Simulation summary

Compound & Space group & Method & Result \\
\hline
intermetallic SrPtIn$_4$ & No. 51 & DFT (r2SCAN) & worst-axis ρ$_{0λ}$ 24.4 ×10⁻¹⁶ Ω m² \\
yttrium zirconium oxide Y$_3$ZrO & No. 221 & DFT (r2SCAN) & D(E$_F$) 0.73 per eV per atom \\